Computed values

IrCo2Pt (C2/m, no. 12); DFT-PBE (remark: another spin order may be lower); total magnetic moment: 4.28 μB per formula unit
Ba2ZnSi2O7 (C2/c); DFT-r2SCAN; total spin moment per formula unit: 0.00 μB
Sc2SbS (Pnma); DFT-r2SCAN; total magnetic moment: 0.00 μB/formula unit
ScAsP4 (P21/m, no. 11); DFT-r2SCAN; net magnetisation per formula unit: 0.00 μB
HgCrO4 (Pmn21, no. 31); r2SCAN+U; net moment: 0.00 μB/formula unit
Ta5B3 (I4/mmm, no. 139); DFT-r2SCAN; net moment: 0.00 μB/formula unit
GaSi3P (Cc, no. 9); DFT-r2SCAN; magnetic moment: 0.00 μB per formula unit
MoSbF6 (P-3, no. 147); DFT-r2SCAN (remark: not the ground state); total magnetic moment: 3.00 μB/formula unit
WOsGe (F-43m, no. 216); DFT-HSE06; magnetic moment: 0.00 μB/formula unit
Ba2NdMoO6 (P-1, no. 2); r2SCAN+U (remark: 4f moments left out); total magnetic moment: 0.00 μB per formula unit
MgHfF6 (P4/mmm, no. 123); r2SCAN0; magnetic moment: 0.00 μB per formula unit
BaCuO2 (Cmcm, no. 63); DFT-HSE06; net moment per formula unit: 0.00 μB
Sr2CuH6 (P-3m1, no. 164); DFT-r2SCAN; total spin moment per formula unit: 0.00 μB
GdYMn2Fe2Si4 (C222, no. 21); PBEsol+SOC (remark: another spin order may be lower); magnetic moment: 12.40 μB/formula unit
La4GeAsTe2 (R-3m, no. 166); DFT-r2SCAN; magnetic moment per formula unit: 0.00 μB
Ba2CaGaTe5 (Cmc21, no. 36); r2SCAN+rVV10; magnetic moment per formula unit: 0.00 μB
EuTe (P63/mmc); r2SCAN+rVV10; total magnetic moment: 7.0 μB per formula unit
ilmenite-type TiSnO3; DFT-r2SCAN; total spin moment: 0.00 μB per formula unit
Li3CrH6 (R-3, no. 148); DFT-r2SCAN; total magnetic moment per formula unit: 0.00 μB
FePd8 (I4/mmm, no. 139); DFT-r2SCAN; net moment per formula unit: 6.31 μB
AgCuSb2Te2S2 (Pmn21, no. 31); vdW-DF3-opt2; total spin moment per formula unit: 0.00 μB
Mn3Sn (Pm-3m); DFT-r2SCAN; magnetic moment: 4.26 μB per formula unit
ScAlCO (R-3m); PBE0; net moment: 0.00 μB/formula unit
NaAuO2 (Pmma, no. 51); DFT-r2SCAN; net moment per formula unit: 0.00 μB